r2SCAN meta-GGA gives Sr2Ir2O7 (#74) an average Bader volume per Sr atom of 15.9 Å^3, an average Bader volume per Ir atom of 11.6 Å^3 and an average Bader volume per O atom of 12.5 Å^3.

DFT (PBEsol) gives NaMoO2 (#166) a Debye temperature derived from elastic moduli of 597.9 K.